First-principles data

At the r²SCAN level, AgZnRhF6 (P-31c) shows an energy above the ground-state hull of 19 meV/atom, an atomization energy per atom of 3.60 eV/atom and a crystal density of 5.13 g/cm^3.
According to r2SCAN+U+rVV10, Co(H2PO4)2·2H2O (P2_1/c) has an energy above the ground-state hull of 0.0 meV/atom and a crystal density of 2.61 g/cm^3.
According to r2SCAN+rVV10, MgHTe (C2/m) has an energy above the ground-state hull of 61 meV/atom, an atomization energy per atom of 2.85 eV/atom, a crystal density of 3.30 g/cm^3 and a formation energy with SOC of -0.621 eV/atom.
At the r2SCAN+rVV10 level, C20H14N4 (P-1) shows an energy above the ground-state hull of 217 meV/atom, an atomization energy per atom of 5.38 eV/atom and a crystal density of 1.42 g/cm^3.
According to r2SCAN+U, KMgFe(PO4)2 (P2_1/c) has an energy above the ground-state hull of 0.0 meV/atom and a crystal density of 3.07 g/cm^3.
At the r2SCAN+U level, YPuO4 (P4/mmm) shows an energy above the ground-state hull of 41 meV/atom and a crystal density of 8.78 g/cm^3.
At the r2SCAN+rVV10 level, C12H13N3O6 (P2_1) shows an energy above the ground-state hull of 354 meV/atom, an atomization energy per atom of 4.80 eV/atom and a crystal density of 1.64 g/cm^3.
According to r²SCAN, 6H-perovskite Ba3ErRu2O9 (remark: 4f levels left out) has an energy above the ground-state hull of 0.0 meV/atom, a crystal density of 7.10 g/cm^3 and a net non-4f magnetic moment of 0.00 μB per formula unit.
At the r²SCAN level, La2ZnTi3O10 (I-4m2) shows an energy above the ground-state hull of 45 meV/atom, an atomization energy per atom of 6.53 eV/atom and a crystal density of 5.46 g/cm^3.
At the r2SCAN+rVV10 level, AuAsSe (P2_1/c) shows an energy above the ground-state hull of 21 meV/atom, an atomization energy per atom of 3.28 eV/atom, a crystal density of 8.30 g/cm^3 and a formation energy with SOC of -0.089 eV/atom.
At the r²SCAN level, LiAcMn2H8 (R-3) shows an energy above the ground-state hull of 43 meV/atom, an atomization energy per atom of 2.84 eV/atom, a crystal density of 5.00 g/cm^3 and a formation energy with SOC of -0.319 eV/atom.
According to r2SCAN+rVV10, KPbLaBr6 (P-31c) has an energy above the ground-state hull of 67 meV/atom, an atomization energy per atom of 3.67 eV/atom, a crystal density of 4.16 g/cm^3 and a formation energy with SOC of -1.731 eV/atom.
At the r2SCAN+rVV10 level, TeAt3 (C2/m) shows an energy above the ground-state hull of 0.0 meV/atom, a crystal density of 6.78 g/cm^3 and a formation energy with SOC of -0.012 eV/atom.
At the r2SCAN+rVV10 level, Tl3AcSc2Se6 (C2/m) shows an energy above the ground-state hull of 41 meV/atom, an atomization energy per atom of 4.45 eV/atom, a crystal density of 6.86 g/cm^3 and a formation energy with SOC of -1.449 eV/atom.
According to r²SCAN, SmMoO4Cl (C2/m) (remark: 4f levels left out) has an energy above the ground-state hull of 0.0 meV/atom and a crystal density of 4.53 g/cm^3.
According to r2SCAN+U, KCoF4 (Cmcm) has an energy above the ground-state hull of 9 meV/atom and a crystal density of 3.26 g/cm^3.